Simulation summary

Calculations on a (0001) slab of B4GdHf (P6/mmm, hexagonal) with r2SCAN yield a work function of 3.25 eV.

With r2SCAN, we obtain for the (101) surface of Nb7B4C4 (Immm) (ending in B over Nb and C) a work function of 3.89 eV.

Calculations on a (310) slab of In5Ti2 (P4/mbm, tetragonal) (In termination above Ti) with r2SCAN yield a work function of 4.16 eV.

Calculations on a (110) slab of σ-AlNb2 (a half-occupied layer of Al termination above Nb6Al2) with r2SCAN yield a work function of 4.25 eV.

Calculations on a (010) slab of InNi2Tb2 (Cmmm, orthorhombic) (Tb termination above Ni) with r2SCAN yield a work function of 2.76 eV.

With r2SCAN+rVV10, we obtain for the (100) surface of A15 Mo3Si (Pm-3n) a work function of 4.45 eV.

With r2SCAN, we obtain for a (121) slab of Ba7Ge6 (Pnma, orthorhombic) (Ba (out of BaGe) termination above Ba, a half-occupied layer of Ba4Ge4, Ba3Ge, Ge, Ge (out of BaGe) and Ba) a work function of 1.91 eV.

Calculations on a (10-11) slab of C5Hf4Ta (R-3m, rhombohedral) (Hf termination above C, Hf, C and Ta) with r2SCAN yield a work function of 3.59 eV.